Task: estimate the DFT (r2SCAN) result for Pd5 Pt4 V2 (space group P2/m, monoclinic).
Answer: unit cell volume 165.4 Å³ and number of formula units Z 1

Q: What does HISS give for Ba1 Ge1 Pt2 (space group P6_3/mmc, hexagonal)?
A: The unit cell volume is 187.9 Å³ and the number of formula units Z is 2.

Q: What does DFT (r2SCAN) give for Ca2 O6 Pd1 Ti1 (space group P2_1/m, monoclinic)?
A: The cell volume V is 225.0 Å³, the number of formula units Z is 2 and the volume per atom is 11.25 Å³.

Q: What does r²SCAN+rVV10 give for Cu1 Nb1 Ni1 Ru1 (space group P-1, triclinic)?
A: The volume of the unit cell (Z = 1) is 52.33 Å³ and the volume per atom is 13.08 Å³.

Q: What does DFT (r2SCAN) give for Al2 Ga1 Hf3 Ni1 Pt2 (space group Amm2, orthorhombic)?
A: The unit cell volume (18 atoms) is 300.4 Å³ and the volume per atom is 16.69 Å³.

Task: estimate the PBE+D3 result for willemite-II silicon nitride.
Answer: unit cell volume (Z = 4) 271.4 Å³

Q: What does MACE-MPA-0 (machine-learned potential) give for N1 Sc3 Si1 (space group P4/mbm, tetragonal)?
A: The volume of the unit cell (Z = 2) is 161.4 Å³.

Task: estimate the DFT (r2SCAN) result for Ge2 Y2 Zn1 (space group C2/m, monoclinic).
Answer: unit-cell volume 419.6 Å³ and number of atoms in the cell 20

Task: estimate the PET-OMat-S (machine-learned potential) result for Cl4 Mg1 Sr1 (space group P4/mmm, tetragonal).
Answer: unit cell volume (Z = 1) 151.4 Å³

Task: estimate the rVV10 result for GeBiGa3Te7 (space group P3m1).
Answer: volume of the conventional unit cell (Z = 1) 360.4 Å³

Q: What does AM05 give for Ba2 O6 Pb1 Sn1 (space group P4/mmm, tetragonal)?
A: The unit cell volume is 149.4 Å³ and the number of atoms in the cell is 10.

Q: What does r²SCAN+rVV10 give for PtCuIn3Sn (space group R3m)?
A: The unit cell volume (hexagonal axes) is 379.4 Å³ and the number of formula units Z is 3.